- HoCo₃B₂ (space group #191): r2SCAN vibrational entropy at 50 K 7.2 J/(mol K), vibrational entropy at 100 K 32.4 J/(mol K), vibrational entropy at 200 K 86.4 J/(mol K), vibrational entropy at 298 K 130.8 J/(mol K), vibrational entropy at 600 K 223.8 J/(mol K), vibrational entropy at 1000 K 297.6 J/(mol K)
- O3-type NaCrS₂: r2SCAN vibrational entropy at 50 K 4.8 J/(mol K), vibrational entropy at 100 K 24.0 J/(mol K), vibrational entropy at 200 K 68.8 J/(mol K), vibrational entropy at 298 K 102.4 J/(mol K), vibrational entropy at 600 K 168.4 J/(mol K), vibrational entropy at 1000 K 218.4 J/(mol K)
- MgScInS4 (space group Imma): r2SCAN vibrational entropy at 50 K 16.1 J/(mol K), vibrational entropy at 100 K 56.7 J/(mol K), vibrational entropy at 200 K 136.5 J/(mol K), vibrational entropy at 298 K 196.7 J/(mol K), vibrational entropy at 600 K 312.2 J/(mol K), vibrational entropy at 1000 K 399.7 J/(mol K)
- Cs₃Fe₂F₉ (space group #194): r2SCAN+U vibrational entropy at 50 K 71 J/(mol K), vibrational entropy at 100 K 175 J/(mol K), vibrational entropy at 200 K 337 J/(mol K), vibrational entropy at 298 K 454 J/(mol K), vibrational entropy at 600 K 680 J/(mol K), vibrational entropy at 1000 K 855 J/(mol K)
- NdSeF (space group P4/nmm): r2SCAN vibrational entropy at 50 K 8.7 J/(mol K), vibrational entropy at 100 K 31.5 J/(mol K), vibrational entropy at 200 K 70.8 J/(mol K), vibrational entropy at 298 K 97.8 J/(mol K), vibrational entropy at 600 K 148.2 J/(mol K), vibrational entropy at 1000 K 186.0 J/(mol K)
- BaSm₂ZnO₅ (space group #62): r2SCAN vibrational entropy at 50 K 20.7 J/(mol K), vibrational entropy at 100 K 68.4 J/(mol K), vibrational entropy at 200 K 160.2 J/(mol K), vibrational entropy at 298 K 231.3 J/(mol K), vibrational entropy at 600 K 374.4 J/(mol K), vibrational entropy at 1000 K 486.0 J/(mol K)
- CrV(PO4)2F2 (space group P-1): r2SCAN+U vibrational entropy at 50 K 10 J/(mol K), vibrational entropy at 100 K 43 J/(mol K), vibrational entropy at 200 K 132 J/(mol K), vibrational entropy at 298 K 213 J/(mol K), vibrational entropy at 600 K 403 J/(mol K), vibrational entropy at 1000 K 566 J/(mol K)
- Bi₂CrO₆ (space group #41): r2SCAN vibrational entropy at 50 K 34.2 J/(mol K), vibrational entropy at 100 K 84.6 J/(mol K), vibrational entropy at 200 K 170.1 J/(mol K), vibrational entropy at 298 K 235.8 J/(mol K), vibrational entropy at 600 K 371.7 J/(mol K), vibrational entropy at 1000 K 481.5 J/(mol K)
- C₆H₄CdN₄S₂ (space group #11): r2SCAN+rVV10 vibrational entropy at 50 K 42 J/(mol K), vibrational entropy at 100 K 109 J/(mol K), vibrational entropy at 200 K 211 J/(mol K), vibrational entropy at 298 K 289 J/(mol K), vibrational entropy at 600 K 471 J/(mol K), vibrational entropy at 1000 K 639 J/(mol K)
- YAgCr₂O₈ (space group #82): r2SCAN vibrational entropy at 50 K 20 J/(mol K), vibrational entropy at 100 K 71 J/(mol K), vibrational entropy at 200 K 172 J/(mol K), vibrational entropy at 298 K 253 J/(mol K), vibrational entropy at 600 K 427 J/(mol K), vibrational entropy at 1000 K 571 J/(mol K)
- Bi(SO₄)F (space group #12): r2SCAN vibrational entropy at 50 K 23.1 J/(mol K), vibrational entropy at 100 K 59.5 J/(mol K), vibrational entropy at 200 K 119.0 J/(mol K), vibrational entropy at 298 K 163.8 J/(mol K), vibrational entropy at 600 K 261.8 J/(mol K), vibrational entropy at 1000 K 343.7 J/(mol K)
- beta-ZnC₂O₄: r2SCAN vibrational entropy at 50 K 9.8 J/(mol K), vibrational entropy at 100 K 32.9 J/(mol K), vibrational entropy at 200 K 77.7 J/(mol K), vibrational entropy at 298 K 114.8 J/(mol K), vibrational entropy at 600 K 200.9 J/(mol K), vibrational entropy at 1000 K 277.2 J/(mol K)
- Ba₂MgSbAs (space group #36): r2SCAN+rVV10 vibrational entropy at 50 K 37.0 J/(mol K), vibrational entropy at 100 K 92.5 J/(mol K), vibrational entropy at 200 K 167.5 J/(mol K), vibrational entropy at 298 K 214.5 J/(mol K), vibrational entropy at 600 K 300.5 J/(mol K), vibrational entropy at 1000 K 363.5 J/(mol K)
- La₃BO₃N₂ (space group #62): r2SCAN vibrational entropy at 50 K 15.3 J/(mol K), vibrational entropy at 100 K 56.7 J/(mol K), vibrational entropy at 200 K 136.8 J/(mol K), vibrational entropy at 298 K 200.7 J/(mol K), vibrational entropy at 600 K 333.0 J/(mol K), vibrational entropy at 1000 K 441.9 J/(mol K)
- Sc₂O₂(SeO₃) (space group #14): r2SCAN vibrational entropy at 50 K 8.0 J/(mol K), vibrational entropy at 100 K 33.6 J/(mol K), vibrational entropy at 200 K 94.4 J/(mol K), vibrational entropy at 298 K 148.0 J/(mol K), vibrational entropy at 600 K 266.4 J/(mol K), vibrational entropy at 1000 K 363.2 J/(mol K)
- Cr₂TiTe₄ (space group #12): r2SCAN+rVV10 vibrational entropy at 50 K 31.5 J/(mol K), vibrational entropy at 100 K 96.6 J/(mol K), vibrational entropy at 200 K 195.3 J/(mol K), vibrational entropy at 298 K 260.4 J/(mol K), vibrational entropy at 600 K 379.4 J/(mol K), vibrational entropy at 1000 K 468.3 J/(mol K)
- CsAuSe3 (space group C2/c): r2SCAN+rVV10 vibrational entropy at 50 K 60.5 J/(mol K), vibrational entropy at 100 K 120.0 J/(mol K), vibrational entropy at 200 K 195.5 J/(mol K), vibrational entropy at 298 K 243.0 J/(mol K), vibrational entropy at 600 K 328.5 J/(mol K), vibrational entropy at 1000 K 392.0 J/(mol K)
- MgWO4 (space group Pbcn): r2SCAN vibrational entropy at 50 K 5.4 J/(mol K), vibrational entropy at 100 K 22.2 J/(mol K), vibrational entropy at 200 K 64.2 J/(mol K), vibrational entropy at 298 K 103.2 J/(mol K), vibrational entropy at 600 K 189.6 J/(mol K), vibrational entropy at 1000 K 261.6 J/(mol K) [lab value: MgWO4 (monoclinic, P2/c): standard entropy 101 J/(mol K) (298 K)]
- Cs₂RbFe(CN)₆ (space group #14): r2SCAN vibrational entropy at 50 K 98 J/(mol K), vibrational entropy at 100 K 203 J/(mol K), vibrational entropy at 200 K 357 J/(mol K), vibrational entropy at 298 K 470 J/(mol K), vibrational entropy at 600 K 696 J/(mol K), vibrational entropy at 1000 K 878 J/(mol K)
- La2MgS4 (space group Pnma): r2SCAN+rVV10 vibrational entropy at 50 K 28.0 J/(mol K), vibrational entropy at 100 K 77.7 J/(mol K), vibrational entropy at 200 K 165.2 J/(mol K), vibrational entropy at 298 K 227.5 J/(mol K), vibrational entropy at 600 K 343.7 J/(mol K), vibrational entropy at 1000 K 431.9 J/(mol K)
- CaCo₂Si₂ (space group #139): r2SCAN vibrational entropy at 50 K 3.5 J/(mol K), vibrational entropy at 100 K 23.0 J/(mol K), vibrational entropy at 200 K 71.5 J/(mol K), vibrational entropy at 298 K 111.5 J/(mol K), vibrational entropy at 600 K 192.0 J/(mol K), vibrational entropy at 1000 K 254.0 J/(mol K)
- MgMn₂(BO₃)₂ (space group #148): r2SCAN+U vibrational entropy at 50 K 8 J/(mol K), vibrational entropy at 100 K 37 J/(mol K), vibrational entropy at 200 K 110 J/(mol K), vibrational entropy at 298 K 174 J/(mol K), vibrational entropy at 600 K 321 J/(mol K), vibrational entropy at 1000 K 449 J/(mol K)
- AuOCl (space group #148): r2SCAN vibrational entropy at 50 K 12.3 J/(mol K), vibrational entropy at 100 K 31.8 J/(mol K), vibrational entropy at 200 K 62.1 J/(mol K), vibrational entropy at 298 K 85.2 J/(mol K), vibrational entropy at 600 K 132.0 J/(mol K), vibrational entropy at 1000 K 169.2 J/(mol K)
- VAl₁₀ (space group #227): r2SCAN vibrational entropy at 50 K 11 J/(mol K), vibrational entropy at 100 K 60 J/(mol K), vibrational entropy at 200 K 177 J/(mol K), vibrational entropy at 298 K 267 J/(mol K), vibrational entropy at 600 K 447 J/(mol K), vibrational entropy at 1000 K 584 J/(mol K)